r²SCAN predicts that an Al1 Co2 Fe2(01-18) slab (#166) has a surface energy of 2.60 J/m².